{"compound": "CaBiRuO6", "space_group": "P-31c", "method": "r2SCAN", "cell volume (Z = 2) [Å³]": 246.4}
{"compound": "Cs2CoSe2", "space_group": "Ibam", "method": "PET-OMat-S (machine-learned potential)", "remark": "not the ground state", "cell volume (Z = 4) [Å³]": 716.6, "volume per atom [Å³]": 35.83}
{"compound": "LuScO2BrCl", "space_group": "Pmm2", "method": "rVV10", "cell volume (6 atoms) [Å³]": 124.4}
{"compound": "Cl8 Pb3 Sn1", "space_group": "C2", "method": "r2SCAN+rVV10", "cell volume [Å³]": 672.5, "number of formula units Z": 2}
{"compound": "Mg5ZnO6", "space_group": "C2/m", "method": "PBE", "cell volume (24 atoms) [Å³]": 232.4}
{"compound": "YTeBr", "space_group": "P4/nmm", "method": "vdW-DF-cx", "cell volume [Å³]": 160.8, "number of formula units Z": 2, "volume per atom [Å³]": 26.79}
{"compound": "hexagonal trirubidium antimonide", "space_group": "P63/mmc", "method": "CHGNet 0.3.0 (machine-learned potential)", "cell volume [Å³]": 401.3, "number of atoms in the cell": 8}
{"compound": "Bi2 Fe3 Ir3 Ti6 V4", "space_group": "I-4m2", "method": "r2SCAN", "cell volume [Å³]": 579.6, "number of formula units Z": 2, "volume per atom [Å³]": 16.10}
{"compound": "Ge2 Pb2 Se3 Te3", "space_group": "Cm", "method": "PET-OMat-S (machine-learned potential)", "cell volume [Å³]": 582.5, "number of formula units Z": 2}
{"compound": "In3 Sn3 Y2", "space_group": "Pmmm", "method": "r2SCAN", "cell volume (8 atoms) [Å³]": 202.3}
{"compound": "Al1 Hf1 Mo1", "space_group": "Cmcm", "method": "r2SCAN", "cell volume [Å³]": 421.2, "number of atoms in the cell": 24}
{"compound": "Ta4Nb3Au", "space_group": "Pmmm", "method": "r2SCAN", "cell volume [Å³]": 142.6, "number of formula units Z": 1}
{"compound": "Ba4GeBr10", "space_group": "I4/m", "method": "PET-OMat-S (machine-learned potential)", "cell volume [Å³]": 1116, "number of atoms in the cell": 30}
{"compound": "Ca1 O1 Zr1", "space_group": "P3m1", "method": "r2SCAN", "cell volume (Z = 2) [Å³]": 106.1, "volume per atom [Å³]": 17.69}
{"compound": "C1 Hf1 Nb1 Zn1", "space_group": "P2/m", "method": "r2SCAN", "cell volume (Z = 2) [Å³]": 121.6}
{"compound": "Cr6C5", "space_group": "C2/m", "method": "r2SCAN", "cell volume (22 atoms) [Å³]": 210.5}
{"compound": "BaAgAs", "space_group": "P63/mmc", "method": "r2SCAN", "cell volume (6 atoms) [Å³]": 166.9, "volume per atom [Å³]": 27.82}
{"compound": "Fe2 Ga1 Ge1 Mn4", "space_group": "Pmmm", "method": "PBEsol", "cell volume (8 atoms) [Å³]": 92.87, "volume per atom [Å³]": 11.61}
{"compound": "Pb7 S3 Se4", "space_group": "R3m", "method": "r2SCAN", "cell volume (hexagonal axes, Z = 3) [Å³]": 1186}
{"compound": "Al2 Ca1 Ga2 Li1 Zn4", "space_group": "C222", "method": "optPBE-vdW", "cell volume (20 atoms) [Å³]": 380.5}
{"compound": "Zr2WIn", "space_group": "P4/mmm", "method": "r2SCAN", "cell volume [Å³]": 82.10, "number of atoms in the cell": 4, "volume per atom [Å³]": 20.52}
{"compound": "anti-CdI2-type Ti2O", "space_group": "P-3m1", "method": "r2SCAN", "cell volume [Å³]": 36.50, "number of atoms in the cell": 3}
{"compound": "Sc5Mg2RuIr2", "space_group": "P4/mbm", "method": "r2SCAN", "cell volume [Å³]": 403.4, "number of formula units Z": 2}
{"compound": "titanium orthosilicate", "space_group": "Cmmm", "method": "MACE-MPA-0 (machine-learned potential)", "cell volume [Å³]": 111.1, "number of atoms in the cell": 12, "volume per atom [Å³]": 9.255}
{"compound": "Ga1 In2 N3", "space_group": "I-4m2", "method": "MACE-MPA-0 (machine-learned potential)", "cell volume [Å³]": 174.5, "number of atoms in the cell": 12, "volume per atom [Å³]": 14.54}
{"compound": "N2 Ta1 W1", "space_group": "P3m1", "method": "PBEsol", "cell volume (4 atoms) [Å³]": 48.86}
{"compound": "1T-niobium(IV) selenide", "method": "r2SCAN+D3(BJ)", "cell volume [Å³]": 65.34, "number of atoms in the cell": 3}
{"compound": "Ti2GeSiO8", "space_group": "C2", "method": "PBEsol", "cell volume [Å³]": 491.3, "number of formula units Z": 2, "volume per atom [Å³]": 20.47}
{"compound": "BaIr2In9", "space_group": "P6/mmm", "method": "r2SCAN", "cell volume [Å³]": 298.3, "number of formula units Z": 1}
{"compound": "Co1 Mo4 Ru3", "space_group": "I4/mmm", "method": "SevenNet-0 (machine-learned potential)", "cell volume (16 atoms) [Å³]": 231.9}
{"compound": "InAlP2", "space_group": "Pmc21", "method": "r2SCAN", "cell volume [Å³]": 183.8, "number of atoms in the cell": 8, "volume per atom [Å³]": 22.97}
{"compound": "Al1 O6 Sc3", "space_group": "R-3", "method": "HSE06", "cell volume (hexagonal axes) [Å³]": 657.0, "number of atoms in the cell": 60}